First-principles data

Compound  Space group  Theory  Heat of formation [eV/atom]
MnGa₄  Pnnm  r2SCAN  -0.03